Computed values

| formula | space group | case | method | result |
|---|---|---|---|---|
| Ba2InO5Y | Cmc2_1, No. 36 | at T = 300 K | r2SCAN | median heat-carrier speed in the most thermally conductive direction 1.7 km s⁻¹; median τph (heat carriers, highest-κ direction) 4.6 ps |
| CoO6Sr2U | P2_1/c, No. 14 | - | r²SCAN+U and HSE06 | maximum polar-mode LO frequency ωLO 684 cm^-1 |